Crystal  Space group  System  Functional  Remark  Result
tetragonal Sn4CGe3  No. 115  -  DFT-r2SCAN  metallic, and in good metals electrons carry most of the heat; the lattice part leaves out scattering by electrons, so may be too high  lowest Γ-point phonon frequency excluding acoustic modes (imaginary reported as negative) 48.29 cm-1; mean phonon thermal conductivity κph at a temperature of 300 K 16.27 W/(m·K); basal-plane (⊥ c) lattice thermal conductivity at room temperature 17.80 W/(m·K); κL,c(300 K) 13.19 W/(m·K); orientation-averaged phonon thermal conductivity at room temperature for isotopically pure material 17.56 W/(m·K)
Ga2GeTe4  C2/m  -  MACE-MPA-0 (machine-learned potential)  -  lowest Γ-point phonon frequency excluding acoustic modes (imaginary reported as negative) 22.22 cm-1
rhombohedral SrGaB2O6  No. 148  (0001) plane strained biaxially by -1%  DFT-PBEsol  -  lowest Γ-point phonon frequency excluding acoustic modes (imaginary reported as negative) 121.0 cm-1
rhombohedral ordered Mg0.4Hg0.2Zn0.4S  No. 160  cell parameters taken from Mg2HgZn2Se5  DFT-r2SCAN  -  lowest Γ-point phonon frequency excluding acoustic modes (imaginary reported as negative) 29.72 cm-1
trigonal SiP (silicon phosphide)  No. 164  -  r2SCAN+D3(BJ)  -  lowest Γ-point phonon frequency excluding acoustic modes (imaginary reported as negative) 115.4 cm-1; mean phonon thermal conductivity κph at a temperature of 300 K 80.87 W/(m·K); basal-plane (⊥ c) lattice thermal conductivity at room temperature 118.7 W/(m·K); κL,c(300 K) 5.257 W/(m·K); orientation-averaged phonon thermal conductivity at room temperature for isotopically pure material 83.05 W/(m·K)
Ga4AlN5  I-4m2  on the lattice of In4AlN5  PET-MAD-S 1.6 (machine-learned potential)  -  lowest Γ-point phonon frequency excluding acoustic modes (imaginary reported as negative) 99.06 cm-1
Ca6MgCd3Ga2  I4mm  -  SevenNet-0 (machine-learned potential)  -  lowest Γ-point phonon frequency excluding acoustic modes (imaginary reported as negative) 36.36 cm-1
tetragonal TiPtPd  No. 129  -  DFT-PBEsol  -  lowest Γ-point phonon frequency excluding acoustic modes (imaginary reported as negative) 77.65 cm-1
tetragonal Ba3Sc2Cu2O5Se2  No. 139  -  SevenNet-0 (machine-learned potential)  -  lowest Γ-point phonon frequency excluding acoustic modes (imaginary reported as negative) 33.16 cm-1
tetragonal CaCu2GaGe  No. 107  -  DFT-PBEsol  -  lowest Γ-point phonon frequency excluding acoustic modes (imaginary reported as negative) 45.98 cm-1; phonon-limited in-plane resistivity ρab at room temperature 22.59 μΩ cm; ρph(300 K) along c 14.37 μΩ cm; λe-ph 0.601; electron mean free path at room temperature 5.981 nm
rhombohedral SrPdZnGa  No. 160  -  PET-OMat-S (machine-learned potential)  -  lowest Γ-point phonon frequency excluding acoustic modes (imaginary reported as negative) 69.86 cm-1
Be2ZnHgS4  P-42m  -  N12-SX  -  lowest Γ-point phonon frequency excluding acoustic modes (imaginary reported as negative) 67.26 cm-1
tetragonal TiIn4N5  No. 119  -  DFT-r2SCAN  -  lowest Γ-point phonon frequency excluding acoustic modes (imaginary reported as negative) 71.87 cm-1
orthorhombic TaW2MoN4  No. 38  -  PET-MAD-S 1.6 (machine-learned potential)  -  lowest Γ-point phonon frequency excluding acoustic modes (imaginary reported as negative) 70.17 cm-1
Ge13C  I-4m2  -2% biaxial strain in the (001) plane  DFT-PBEsol  -  lowest Γ-point phonon frequency excluding acoustic modes (imaginary reported as negative) 47.16 cm-1
RuCu2Al3  P4/mmm  -  DFT-HSE06  -  lowest Γ-point phonon frequency excluding acoustic modes (imaginary reported as negative) 117.1 cm-1
hexagonal MgAl2B6  No. 191  -  DFT-PBEsol  -  lowest Γ-point phonon frequency excluding acoustic modes (imaginary reported as negative) 248.4 cm-1; phonon-limited in-plane resistivity ρab at room temperature 3.171 μΩ cm; ρph(300 K) along c 2.061 μΩ cm; λe-ph 0.237; electron mean free path at room temperature 50.90 nm
FeB-type manganese monoboride  No. 62  (100) plane strained biaxially by +2%  PET-OMat-S (machine-learned potential)  -  lowest Γ-point phonon frequency excluding acoustic modes (imaginary reported as negative) 221.8 cm-1
tetragonal Cs2MoF5  No. 123  -  DFT-r2SCAN  not the ground state  lowest Γ-point phonon frequency excluding acoustic modes (imaginary reported as negative) 46.48 cm-1
rhombohedral YZrAs2  No. 166  cell parameters taken from YZrP2  DFT-r2SCAN  -  lowest Γ-point phonon frequency excluding acoustic modes (imaginary reported as negative) 160.3 cm-1
GaAl2P2As  I-4m2  +4.5% uniaxial strain along [110]  DFT-PBEsol  -  lowest Γ-point phonon frequency excluding acoustic modes (imaginary reported as negative) 92.10 cm-1; mean phonon thermal conductivity κph at a temperature of 300 K 35.43 W/(m·K); basal-plane (⊥ c) lattice thermal conductivity at room temperature 40.69 W/(m·K); orientation-averaged phonon thermal conductivity at room temperature for isotopically pure material 36.14 W/(m·K)
tetragonal LaFeGe3  No. 107  -  DFT-PBEsol  -  lowest Γ-point phonon frequency excluding acoustic modes (imaginary reported as negative) 106.3 cm-1
tetragonal Mg2GeSe4  No. 121  -  DFT-HSE06  -  lowest Γ-point phonon frequency excluding acoustic modes (imaginary reported as negative) 64.58 cm-1
rhombohedral KSc2FeO6  No. 148  cell parameters taken from KLa2FeO6  DFT-r2SCAN  -  lowest Γ-point phonon frequency excluding acoustic modes (imaginary reported as negative) 49.46 cm-1